* Ba2OTe (space group P4/nmm): PET-OMAD-S (machine-learned potential) entropy (298.15 K) 171.04 J/(mol K)
* La6Rh3Te (space group P21/m): r²SCAN distance to the convex hull 18 meV per atom, cohesion energy 5.10 eV/atom, N(E$_{F}$) 0.68 per eV per atom, bare electronic specific heat coefficient γ 15.9 mJ/(mol K²), density 6.87 g cm⁻³, ΔE$_{f}$ with SOC -0.881 eV/atom
* CaF2-type NiSi$_{2}$: r²SCAN, harmonic r²SCAN-calculated S$_{vib}$ at 298 K 62.7 J/(mol K), r2SCAN frequency of the highest-lying Γ phonon before the LO-TO correction 338 cm⁻¹, r2SCAN imaginary soft-mode frequency (most negative value, 0 if none) 0 cm⁻¹, softest optical mode frequency at the Γ point (r2SCAN, negative for an unstable mode) 319 cm⁻¹, mean phonon wavenumber at the r²SCAN level 283 cm⁻¹, r2SCAN zero-point vibrational energy 52.7 meV per atom [experiment: standard entropy = 65.3 J/(mol K) (298 K)]
* MnCo (space group No. 62): PBEsol+DMFT linear specific heat coefficient γ 8.134 mJ/(mol K²)
* InPdSrBa (space group No. 160): r²SCAN+rVV10 distance to the convex hull 113 meV per atom, cohesion energy 3.31 eV/atom, N(E$_{F}$) 0.81 per eV per atom, bare electronic specific heat coefficient γ 7.64 mJ/(mol K²), density 4.78 g cm⁻³
* RuMoCa$_{2}$O$_{6}$ (space group No. 12): PBEsol+DMFT linear specific heat coefficient γ 23.53 mJ/(mol K²)
* ZnRh$_{2}$La$_{2}$ (space group No. 15): r²SCAN distance to the convex hull 22 meV per atom, cohesion energy 4.77 eV/atom, N(E$_{F}$) 0.51 per eV per atom, bare electronic specific heat coefficient γ 6.05 mJ/(mol K²), density 8.29 g cm⁻³
* PdHg$_{2}$Rb$_{2}$Cl$_{8}$ (space group No. 12): r²SCAN+rVV10 phonon entropy at 50 K 116 J/(mol K), phonon entropy at 100 K 252 J/(mol K), phonon entropy at 200 K 437 J/(mol K), phonon entropy at 298 K 556 J/(mol K), phonon entropy at 600 K 777 J/(mol K), phonon entropy at 1000 K 941 J/(mol K)
* Ni$_{3}$PdZr$_{3}$P$_{4}$ (space group No. 6), constrained to the Zr$_{3}$PdNi$_{3}$As$_{4}$ lattice: PBEsol+DMFT linear specific heat coefficient γ 5.57 mJ/(mol K²)
* AlPt$_{9}$Hf$_{2}$ (space group No. 123): r²SCAN distance to the convex hull 0.0 meV per atom, cohesion energy 6.64 eV/atom, N(E$_{F}$) 0.33 per eV per atom, bare electronic specific heat coefficient γ 9.2 mJ/(mol K²), density 18.94 g cm⁻³, ΔE$_{f}$ with SOC -0.992 eV/atom
* AlZnAu$_{2}$Cu (space group No. 11): r²SCAN distance to the convex hull 31 meV per atom, cohesion energy 3.40 eV/atom, N(E$_{F}$) 0.19 per eV per atom, bare electronic specific heat coefficient γ 2.25 mJ/(mol K²), density 12.04 g cm⁻³, ΔE$_{f}$ with SOC -0.261 eV/atom
* W2IrNi (space group Pmm2), +3% uniaxial strain along [100]: PBEsol+DMFT linear specific heat coefficient γ 6.708 mJ/(mol K²)
* NbTaS$_{4}$ (space group No. 10): PBEsol+DMFT linear specific heat coefficient γ 7.230 mJ/(mol K²)
* V$_{4}$BaO$_{6}$ (space group No. 123): PBEsol+DMFT linear specific heat coefficient γ 35.46 mJ/(mol K²)
* Y4AuTe2Se (space group P2/m): r²SCAN+rVV10 distance to the convex hull 23 meV per atom, cohesion energy 5.15 eV/atom, N(E$_{F}$) 0.56 per eV per atom, bare electronic specific heat coefficient γ 10.64 mJ/(mol K²), density 6.80 g cm⁻³, ΔE$_{f}$ with SOC -1.552 eV/atom
* Hg$_{2}$KCsSb$_{2}$ (space group No. 164): r²SCAN+rVV10 distance to the convex hull 0.0 meV per atom, cohesion energy 1.93 eV/atom, N(E$_{F}$) 0.03 per eV per atom, bare electronic specific heat coefficient γ 0.42 mJ/(mol K²), density 6.24 g cm⁻³, ΔE$_{f}$ with SOC -0.494 eV/atom
* TaNd$_{3}$O$_{7}$ (space group No. 20): r²SCAN phonon entropy at 50 K 21 J/(mol K), phonon entropy at 100 K 70 J/(mol K), phonon entropy at 200 K 169 J/(mol K), phonon entropy at 298 K 251 J/(mol K), phonon entropy at 600 K 420 J/(mol K), phonon entropy at 1000 K 556 J/(mol K)
* LuHf3Be4Ge3Si (space group P-6m2): r²SCAN, harmonic upper edge divided by lower edge of the lowest-frequency gap in the r2SCAN phonon spectrum (set to 1 without a gap) 1.12, r2SCAN zero-point vibrational energy 54.5 meV per atom, r²SCAN-calculated S$_{vib}$ at 298 K 296 J/(mol K)
* Sn$_{2}$Au$_{2}$Ba (space group No. 139): r²SCAN distance to the convex hull 31 meV per atom, cohesion energy 3.69 eV/atom, N(E$_{F}$) 0.38 per eV per atom, bare electronic specific heat coefficient γ 4.50 mJ/(mol K²), density 9.52 g cm⁻³, ΔE$_{f}$ with SOC -0.612 eV/atom
* Hf3Pd12Ga (space group P4/mmm): r²SCAN distance to the convex hull 0.0 meV per atom, cohesion energy 5.25 eV/atom, N(E$_{F}$) 0.13 per eV per atom, bare electronic specific heat coefficient γ 4.8 mJ/(mol K²), density 12.59 g cm⁻³, ΔE$_{f}$ with SOC -0.799 eV/atom
* β-WB (space group No. 63): r²SCAN specific heat c at T = 300 K 0.198 kJ/(kg K), molar electronic heat capacity C$_{e}$ 0.6 J/(mol K)
* InSc$_{2}$N$_{3}$ (space group No. 164): GGA-PBEsol entropy (298.15 K) 111.36 J/(mol K)
* Sc4Cu2ZnAl (space group R-3m): r²SCAN distance to the convex hull 25 meV per atom, cohesion energy 3.96 eV/atom, N(E$_{F}$) 0.70 per eV per atom, bare electronic specific heat coefficient γ 13.20 mJ/(mol K²), density 4.59 g cm⁻³
* Co$_{5}$Sc$_{2}$GeB$_{2}$ (space group No. 127): r²SCAN distance to the convex hull 22 meV per atom, cohesion energy 5.26 eV/atom, N(E$_{F}$) 0.26 per eV per atom, bare electronic specific heat coefficient γ 6.0 mJ/(mol K²), density 7.21 g cm⁻³